Calculated properties

Formula & Space group & Method & N(E) within ~0.4 eV of EF [states/eV per atom] \\
\hline
palladium copper antimonide (Pd2CuSb) & Immm, no. 71 & PBEsol & 0.446 \\